formula  symmetry  system  theory  remark  result
RhSrSi6  P4/mmm  -  vdW-DF-cx  -  density of states within about 0.2 eV of the Fermi level 0.183 states/eV per atom
CdZn4Se5  I-4m2  Li on Cd's site  DFT-HSE06  further charges may be stable  transition level above valence band (0/-1) 0.08 eV; transition level below conduction band (0/-1) 2.03 eV
HgLiCsTe2  I-4m2  point defect Fe_Li  DFT-HSE06  further charges may be stable  transition level above valence band (+2/+1) 0.01 eV; transition level below conduction band (+2/+1) 1.49 eV
AuClF2  Pnna  -  r2SCAN+rVV10  -  energy above hull 0.0 meV/atom; cohesive energy 2.67 eV/atom; density 6.40 g/cm³; formation energy with spin-orbit coupling -0.968 eV/atom
MgZrZn6  Amm2  -  DFT-r2SCAN  -  plasma frequency 4.63 eV; rms Fermi velocity 6.37 ×10⁵ m/s; resistivity times mean free path 15.6 ×10⁻¹⁶ Ω m²; lowest plasma frequency 4.31 eV; highest plasma frequency 5.20 eV; resistivity times mean free path along best axis 12.0 ×10⁻¹⁶ Ω m²
Mn3B4  Immm  at 600 K  DFT-r2SCAN  metallic, and in good metals electrons carry most of the heat; by PBEsol, their part is 22 W/(m K) at 300 K; the lattice part leaves out scattering by electrons, so may be too high  lattice thermal conductivity 24 W/(m K); isotopically pure lattice thermal conductivity 24 W/(m K); lattice thermal conductivity in 100 nm grains 14 W/(m K); lattice thermal diffusivity 5.3 mm²/s; isochoric heat capacity 4.54 MJ/(m³ K); heat capacity weighted anharmonic linewidth percent of frequency 1.4
a-Al2O3/NiTa interface  -  -  r2SCAN with HSE06 band edges  a learned potential made the glass; doubtful  hole barrier 4.39 eV
(100)-oriented Sr3GeO surface  Pnma  -  DFT-r2SCAN  -  surface energy 0.64 J/m2
InFe8Zr3  R3m  -  DFT-r2SCAN  -  bulk modulus 132 GPa
Sr2Zn7F18  P-1  -  r2SCAN shifted to the HSE06 gap  -  refractive index at long wavelengths 1.50; electronic permittivity 2.26; refractive index at 589 nm 1.51; birefringence at long wavelengths 0.011; birefringence at 589 nm 0.011; Abbe number 93
P63/mmc RhTe(10-10) on Pmc21 ScAlN2(110) [wurtzite (10-10)]  -  -  r2SCAN+rVV10  this method failed a lab check: work of separation  work of separation 0.880 J/m²
a-O-Ti (33.3 at.% Ti, balance O)  -  point defect Ru_Ti  DFT-HSE06  this method missed its lab check; a learned potential made the glass  standard deviation over sites of the vertical level above valence band (charge +1 to +2) 0.32 eV; standard deviation over sites of the vertical level above valence band (charge +1 to 0) 0.27 eV; standard deviation over sites of the vertical level above valence band (charge 0 to +1) 0.20 eV; standard deviation over sites of the vertical level above valence band (charge 0 to -1) 0.23 eV; standard deviation over sites of the vertical level above valence band (charge -1 to 0) 0.08 eV
a-Si0.32Al0.31B0.31Zr0.06O1.69  -  -  DFT-r2SCAN  a learned potential made the glass  static dielectric constant 5.761
GaAu3Ca  Pa-3  isolated Mn impurity  DFT-r2SCAN  it replaces Ca  heat of solution at saturation 0.31 eV; change of volume -3.9 Å³ per solute atom; solute moment 4.5 μB
W2Nb  P-3m1  -  DFT-r2SCAN  -  nearest neighbours (Nb–Nb) 2.77 Å; nearest neighbours (W–W) 2.77 Å
C18H4F10O6  Aea2  -  r2SCAN+rVV10  -  energy above hull 387 meV/atom; cohesive energy 5.28 eV/atom; density 1.98 g/cm³
YNb2Ir2  I4/mmm  -  DFT-r2SCAN  -  computed band gap 0.00 eV
In(IO3)3  P63  at 600 K  DFT-r2SCAN  -  frequency below which heat is carried (50%) 28 cm-1; frequency below which heat is carried (90%) 201 cm-1
orthorhombic GeSe  -  negative charge carriers (e⁻)  r2SCAN+SOC  The undoped crystal's own electrons and holes change the coefficient by 10 μV/K or more up to 10¹⁸ per cm³ at 900 K, and the second set's often at heavier doping and lower temperature too. Those values hang on the gap, and on giving electrons and holes the same relaxation time. r2SCAN usually makes a gap too narrow. HSE06 gives these bands a gap of 1.34 eV  highest power factor over relaxation time (with a coefficient of at least 100 microvolt per K, 300 K) 24 ×10¹⁰ W/(m K² s)
Ni2PdIrGe2  P4mm  -  DFT (LDA)  -  volume 12.9 Å³/atom
Sc2MnPtC  P4/mmm  -  DFT-r2SCAN  -  mean spins with what they induce (Mn) 2.9 μB
Pt4Pd7W  P-1  -  DFT-r2SCAN  -  plasma frequency 3.63 eV; rms Fermi velocity 2.90 ×10⁵ m/s; resistivity times mean free path 12.7 ×10⁻¹⁶ Ω m²; lowest plasma frequency 3.08 eV; highest plasma frequency 4.18 eV; resistivity times mean free path along best axis 10.4 ×10⁻¹⁶ Ω m²
Ni3Zr8Ge  P422  fixed Zr8Si3Ge cell  DFT-PBEsol  without LO-TO splitting  highest zone-center phonon 217 cm-1
In5Co2Zr2Sc2  P2/m  -  DFT-r2SCAN  -  plasma frequency 3.35 eV; rms Fermi velocity 4.03 ×10⁵ m/s; resistivity times mean free path 19.4 ×10⁻¹⁶ Ω m²; lowest plasma frequency 2.47 eV; highest plasma frequency 4.43 eV; resistivity times mean free path along best axis 12.0 ×10⁻¹⁶ Ω m²
AlScZnMgS5  P3m1  gap: HSE06, wavelength: 589, thickness: 500  an independent-particle absorption spectrum (r2SCAN, shifted to HSE06's gap)  -  computed height of the onset of absorption above the band gap 1.25 eV; refractive index at 589 nm 2.50; birefringence at 589 nm 0.037
Al2InBAs4  Amm2  -  LAK  doubtful: it includes the strain energy of another functional's geometry  formation energy -0.19 eV/atom
Ti4Bi2O11  C2/c  -  r2SCAN shifted to the HSE06 gap  -  refractive index at long wavelengths 2.34; electronic permittivity 5.46; refractive index at 589 nm 2.43; birefringence at long wavelengths 0.088; birefringence at 589 nm 0.110; Abbe number 20
(110)-oriented CsGe2I6 surface  Fm-3m  -  DFT-r2SCAN  perhaps lowered by a distortion  surface energy 0.01 J/m2
Gd6IrO12  R-3  -  DFT-HSE06  -  computed least direct gap 2.12 eV
D024 TiPt3  P63/mmc  electrons  r2SCAN+SOC  The undoped crystal's own electrons and holes change the coefficient by 10 μV/K or more up to 10²¹ per cm³ at 300 K, up to 10²¹ at 600 K and up to 10²¹ at 900 K, and the second set's often at heavier doping and lower temperature too. Those values, of which some even have their sign reversed, hang on the overlap, and on giving electrons and holes the same relaxation time. HSE06 gives these bands no gap  Seebeck coefficient at 900 K (doping 1e+18 per cm³) 42 μV/K; Seebeck coefficient at 900 K (doping 1e+19 per cm³) 42 μV/K; Seebeck coefficient at 900 K (doping 1e+20 per cm³) 38 μV/K; Seebeck coefficient at 900 K (doping 1e+21 per cm³) 7 μV/K
Ga3AlO6  R3  (0001)-plane biaxial strain: +2%  GFN1-xTB (tight binding)  -  energy relative to the unstrained cell 7.507 meV/atom; mean in-plane stress, positive in tension 5.668 GPa
SnZn4Se5  Imm2  -0.5% biaxial strain in the (001) plane  DFT-r2SCAN  without LO-TO splitting  highest zone-center phonon 224 cm-1